Calculated properties

compound; symmetry; functional; result
HfZrCo2Al8Sb4; I4/mmm; DFT-r2SCAN; "cell volume 645.4 Å³; number of atoms in the cell 32; volume per atom 20.17 Å³"
hexagonal InB3N4; P-6m2, hexagonal; PBE+D3(BJ); "cell volume 95.46 Å³; number of formula units Z 1; volume per atom 11.93 Å³"
orthorhombic Cd4HgSe5; Imm2, orthorhombic; DFT-r2SCAN; "cell volume 581.2 Å³; number of formula units Z 2"
orthorhombic TiZr2O6; Immm, orthorhombic; rigid-ion Morse (force field); "cell volume 192.6 Å³; number of atoms in the cell 18; volume per atom 10.70 Å³"
rhombohedral Hf4N3Cl2; R3m, rhombohedral; r²SCAN+rVV10; "cell volume (hexagonal axes) 392.3 Å³; number of atoms in the cell 27"
tetragonal WRu3Si2; P4/mmm, tetragonal; DFT-r2SCAN; cell volume (6 atoms) 78.48 Å³
triclinic RbK3SnO3; P1, triclinic; DFT-r2SCAN; cell volume (8 atoms) 208.2 Å³
stannite-type copper zinc tin selenide; -; DFT-r2SCAN; cell volume (16 atoms) 369.6 Å³
trigonal Y3PdZn2; P-3m1, trigonal; DFT-r2SCAN; "cell volume 132.9 Å³; number of atoms in the cell 6; volume per atom 22.15 Å³"
cubic Rb2KCoH6; Fm-3m, cubic; DFT-r2SCAN; cell volume (Z = 4) 584.0 Å³
cubic WMnFeGa; F-43m, cubic; MACE-MPA-0 (machine-learned potential); "cell volume 209.8 Å³; number of atoms in the cell 16"
BiGaO3; Pmc21; DFT-r2SCAN; "cell volume 128.6 Å³; number of atoms in the cell 10; volume per atom 12.86 Å³"